DFT results

Formula & Space group & Case & Functional & Remark & Result & experimental value \\
\hline
Hg$_{3}$S$_{2}$Cl$_{2}$ (100) grown on hexagonal BN (0001) & - & - & r²SCAN+rVV10 with HSE06 band edges & - & valence band offset ΔE$_{v}$ (positive if lower in BN) 0.14 eV; conduction band offset ΔE$_{c}$ (positive if lower in BN) -2.30 eV & - \\
Na$_{2}$Pd(SeO$_{4}$)$_{2}$ & P$\bar{1}$ & - & DFT-r2SCAN & - & wavenumber of the most intense infrared band 738 cm⁻¹; IR intensity of the most intense mode 1089 km/mol; total intensity of the IR-active modes 4470 km/mol; max. polar LO freq. 969 cm⁻¹ & - \\
Fe$_{5}$Ga$_{2}$B$_{2}$ & Cmce & (110) facet, Fe termination above Fe and B & DFT-r2SCAN & - & WF 4.2 eV & - \\
Tl$_{2}$HfSi$_{2}$O$_{7}$ & P2$_{1}$/m & - & DFT-r2SCAN & - & electron effective mass m$_{e}$* at 19° from c 0.60 mₑ; electron effective mass along the b axis 0.96 mₑ; electron effective mass at 19° from the normal to the bc plane 1.9 mₑ & - \\
Ca3PClBr2 & P4/mmm & - & SCAN & - & electron band mass 0.42 mₑ & - \\
SrPd2Au & R-3m & - & DFT-r2SCAN & - & volume per atom 20 Å^3/atom & - \\
MoZn$_{3}$ & Pm$\bar{3}$m & (111) facet, 6.6 Å thick film & DFT-PBEsol & - & calculated electronic band gap 0.0 eV & - \\
Sc2Fe3Ir & R-3m & Co substituting for Fe, 1 in 12 & DFT-PBEsol & - & energy of substitution -0.1 eV & - \\
TaIr$_{2}$Ga & P4/mmm & neutral missing Ta atom (V$_{Ta}$), relative to the pure elements, supercell of 32 atoms & DFT-r2SCAN & - & formation energy 3.2 eV & - \\
ordered Y$_{3}$In$_{0.75}$Al$_{0.25}$ & P4/mmm & - & DFT-r2SCAN & - & average Bader volume per Y atom 23.7 Å^3; average Bader volume per In atom 44.2 Å^3; average Bader volume per Al atom 41.5 Å^3 & - \\
C$_{22}$H$_{24}$Cd$_{2}$N$_{6}$O$_{14}$ & P$\bar{1}$ & - & DFT-HSE06 & - & calculated direct gap E$_{g}$^dir 4.12 eV; calculated E$_{gap}$ with SO coupling 4.09 eV & - \\
Nb$_{2}$MoO$_{7}$ & I4mm & - & r²SCAN+rVV10 & - & density ρ 5.03 g/cm3; decomposition energy ΔE$_{d}$ (compound minus competing phases) 175 meV per atom; cohesive energy per atom 6.47 eV per atom & - \\
Zn3WN4 & Pmn21 & (001) surface, ending in N over Zn3W, from the bulk band edges & DFT-HSE06 & - & VBM depth below vacuum 8.2 eV & - \\
SrAgTeF & P4/nmm & - & DFT-r2SCAN & - & density ρ 6.24 g/cm3; decomposition energy ΔE$_{d}$ (compound minus competing phases) -16 meV per atom; cohesive energy per atom 4.11 eV per atom & - \\
Ba3Sr3Ag2Au & P-62m & - & DFT-r2SCAN & - & electric field gradient V$_{zz}$ at Ba 3.84 ×10²¹ V/m²; EFG asymmetry parameter η at the Ba site 0.19; magnitude of the Ba quadrupole coupling constant 21.9 MHz; Ba NQR frequency ν$_{NQR}$ (highest line) 11.0 MHz; electric field gradient V$_{zz}$ at Sr 1.96 ×10²¹ V/m²; EFG asymmetry parameter η at the Sr site 0.67 & - \\
V$_{2}$Mo$_{3}$ & R$\bar{3}$m & - & PET-OMAD-S (machine-learned potential) & - & G$_{H}$ 72.12 GPa; polycrystalline Young's modulus (Hill) 195.5 GPa; second-order elastic constant C$_{11}$ 314.8 GPa; second-order elastic constant C$_{12}$ 171.3 GPa; second-order elastic constant C$_{13}$ 190.3 GPa; second-order elastic constant C$_{33}$ 294.4 GPa & - \\
Sc12Ir3Br16 & P-1 & - & r²SCAN+rVV10 & - & Bader partial charge averaged over Sc sites 1.66 e; Bader partial charge averaged over Ir sites -2.76 e; Bader partial charge averaged over Br sites -0.73 e & - \\
TaNbWAl & P4mm & (1+1) SL & PET-MAD-S 1.6 (machine-learned potential) & - & bulk modulus B$_{0}$ 167 GPa & - \\
Fr$_{2}$KScF$_{6}$ & Fm$\bar{3}$m & - & DFT-r2SCAN & - & distance to the convex hull 0.0 meV per atom; density ρ 5.38 g/cm3; formation energy per atom including spin-orbit coupling -3.561 eV per atom & - \\
Ti3W3B4 & Amm2 & - & DFT-r2SCAN & - & density of states at the Fermi level 0.31 per eV per atom & - \\
ordered Ge$_{0.375}$Si$_{0.625}$ & R3m & +0.8% uniaxial deformation along [0001] & GFN1-xTB (tight binding) & - & calculated lowest direct bandgap 0.516 eV & - \\
ordered In$_{0.375}$Ga$_{0.625}$Se$_{0.625}$S$_{0.375}$ & P3m1 & (0001) plane strained biaxially by +0.75% & HSE06+D3(BJ) & - & calculated lowest direct bandgap 1.504 eV & - \\
C$_{8}$H$_{4}$CuN$_{4}$NiS$_{4}$ & P4$_{2}$/mmc & - & r²SCAN+rVV10 & - & width of the hyperbolic frequency range 0.23 eV; average interband dielectric loss factor ε″ over the 800–2500 nm band 1.6 & - \\
Sc2ZrP3 & Pnma & - & DFT-r2SCAN & - & unscreened plasma frequency 4.03 eV; rms electron group velocity at E$_{F}$ 6.96 ×10⁵ m/s; electrical resistivity times electron MFP 21.8 ×10⁻¹⁶ Ω m²; minimum plasma frequency 3.75 eV; maximum plasma energy ħω_p 4.43 eV; figure of merit ρλ along the optimal transport axis 18.1 ×10⁻¹⁶ Ω m² & - \\
SrLaCuS3 & Pnma & - & DFT-r2SCAN & - & energy separation between the two highest valence bands 0.13 eV & - \\
amorphous Sn46In27Al16Zn11 oxide & - & - & r²SCAN+rVV10 & a learned potential made the glass & harmonic c$_{V}$ at 500 K 0.479 J g⁻¹ K⁻¹; harmonic c$_{V}$ at 600 K 0.496 J g⁻¹ K⁻¹ & - \\
Mg$_{2}$Ge & P$\bar{6}$2m & - & DFT-r2SCAN & - & Bader partial charge averaged over Mg sites 1.53 e; Bader partial charge averaged over Ge sites -3.07 e & - \\
La2ScPt4Zn3 & P-4m2 & - & DFT-r2SCAN & - & formation enthalpy -1.0 eV per atom & - \\
Li$_{2}$PtH$_{2}$ & Immm & - & DFT-r2SCAN & - & real part of the dielectric function at 633 nm -6.7; ε$_{2}$ at 633 nm 2.8 & - \\
β-BiF$_{3}$ & - & - & r²SCAN shifted to the HSE06 gap & - & refractive index n (λ → ∞) 1.83; electronic dielectric constant 3.35; index of refraction at 589 nm 1.86; optical anisotropy Δn in the long-wavelength limit 0.052; optical birefringence at 589 nm 0.051; constringence 39 & BiF3 (phase not stated): refractive index = 1.74 (at 589 nm) \\
Te4O9 & R-3 & - & r²SCAN+rVV10 & - & percent expansion of the a axis for 1% volume expansion 0.14; percent change in lattice parameter c per 1% change in volume 0.72 & - \\
RbInPo & Cmcm & - & TM & - & N(E) within ~0.2 eV of E$_{F}$ 0.100 states/eV per atom & - \\